crystal, space group, functional, result
Ga4 Ge1 Si1 Te2, I-4, PBEsol, unit cell volume 413.9 Å³; number of atoms in the cell 16
Ca1 Mo1 O5 Sr1, P2_1/c, r²SCAN, unit cell volume (Z = 4) 448.6 Å³
Al1 Ga1 Mn1 Se4, I-4, r2SCAN+rVV10, unit cell volume (Z = 2) 344.8 Å³
antifluorite lithium oxide, -, "PET-OMATPES (a learned potential that was trained on r2SCAN), at its own relaxed structure and not DFT's", unit cell volume 95.04 Å³; number of atoms in the cell 12
Y3AgZn2, P4/mmm, r2SCAN+rVV10, unit cell volume (6 atoms) 136.5 Å³
BaGa2GeSe6 (BGGSe), C2/c, r2SCAN+rVV10, unit cell volume (40 atoms) 1180 Å³
ordered Mg0.5Hg0.5Te, P3m1, LDA+SOC, unit cell volume (8 atoms) 261.5 Å³
In1 Sr2, I4/mmm, PBEsol, unit cell volume 232.6 Å³; number of formula units Z 2; volume per atom 38.77 Å³
Al1 Cu42 Ni8 Pa14, P-6, r²SCAN, unit cell volume (Z = 1) 968.5 Å³
Ag1 As2 Cu1 Te2, Pmn2_1, PBE, unit cell volume (Z = 2) 331.0 Å³
ScZr4, I4/m, rev-vdW-DF2, unit cell volume 226.6 Å³; number of atoms in the cell 10
Cu3AlO6, Pmma, r2SCAN+U, unit cell volume 193.2 Å³; number of atoms in the cell 20
wurtzite-stannite Li2CdGeS4, -, r2SCAN+rVV10, unit cell volume (16 atoms) 335.8 Å³
Cd1 Hf3 N4, Pm-3m, PBEsol, unit cell volume (Z = 1) 93.71 Å³; volume per atom 11.71 Å³
Ga1 Ge2 Pd8, Immm, PET-MAD-S 1.6 (machine-learned potential), unit cell volume 331.5 Å³; number of atoms in the cell 22
tetragonal zircon BiVO4, I41/amd, vdW-DF2, unit cell volume (24 atoms) 370.1 Å³
Ru2Ga2Ge, P-3m1, PBEsol, unit cell volume 76.75 Å³; number of atoms in the cell 5
ordered Sn0.25Ge0.75, P-4m2, r²SCAN, unit cell volume 103.2 Å³; number of atoms in the cell 4
Cu1 H2 Na1 O2, Pm, SevenNet-l3i5 (machine-learned potential), unit cell volume (6 atoms) 62.18 Å³; volume per atom 10.36 Å³
Co3NiFe4, Im-3m, MACE-MPA-0 (machine-learned potential), unit cell volume 186.7 Å³; number of formula units Z 2
Al1 Fe1 Hf1 Ir1, F-43m, PBEsol, unit cell volume 228.4 Å³; number of atoms in the cell 16; volume per atom 14.27 Å³
YAcS3, Pnma, r²SCAN, unit cell volume (Z = 4) 504.4 Å³
Bi1 Cd1 Li1, F-43m, r²SCAN, unit cell volume (12 atoms) 322.4 Å³; volume per atom 26.87 Å³
Cr1 Ga2 V2, C2/m, r²SCAN, unit cell volume 282.2 Å³; number of formula units Z 4